Simulation summary

Formula & Space group & System & Method & Maximum distance from N to its first-shell neighbors [Å] & (V − V0)/V0 [%] \\
\hline
C24H18NPS & P-1, No. 2 & 2 GPa & rVV10 & 1.426 & -9.603 \\